{"compound": "Cu2 Te3", "space_group": "C2/m, monoclinic", "method": "r2SCAN+rVV10", "3d orbital population per Cu atom (occupied states)": 9.7, "EF-referenced center of mass of the occupied Cu 3d partial DOS [eV]": -3.11, "5s orbital population per Te atom (occupied states)": 1.9, "EF-referenced center of mass of the occupied Te 5s partial DOS [eV]": -11.62, "5p orbital population per Te atom (occupied states)": 4.3, "EF-referenced center of mass of the occupied Te 5p partial DOS [eV]": -3.43}
{"compound": "C8H8N2Na2O14U", "space_group": "P-1, triclinic", "method": "r2SCAN+U", "6d orbital population per U atom (occupied states)": 1.8, "centroid of the occupied U 6d PDOS (E_VBM = 0) [eV]": -3.81, "5f orbital population per U atom (occupied states)": 2.6, "centroid of the occupied U 5f PDOS (E_VBM = 0) [eV]": -2.09, "2p orbital population per C atom (occupied states)": 2.0, "centroid of the occupied C 2p PDOS (E_VBM = 0) [eV]": -5.75}
{"compound": "yttrium scandium gallium garnet (Y3Sc2Ga3O12)", "method": "r2SCAN", "4d orbital population per Y atom (occupied states)": 1.1, "centroid of the occupied Y 4d PDOS (E_VBM = 0) [eV]": -2.29, "3d orbital population per Sc atom (occupied states)": 1.2, "centroid of the occupied Sc 3d PDOS (E_VBM = 0) [eV]": -2.21, "4s orbital population per Ga atom (occupied states)": 0.5, "centroid of the occupied Ga 4s PDOS (E_VBM = 0) [eV]": -5.02}
{"compound": "B1 Bi1 Pt3", "space_group": "C2/m, monoclinic", "method": "r2SCAN", "5d orbital population per Pt atom (occupied states)": 8.9, "EF-referenced center of mass of the occupied Pt 5d partial DOS [eV]": -3.73, "2p orbital population per B atom (occupied states)": 2.5, "EF-referenced center of mass of the occupied B 2p partial DOS [eV]": -5.36, "6s orbital population per Bi atom (occupied states)": 1.9, "EF-referenced center of mass of the occupied Bi 6s partial DOS [eV]": -11.17}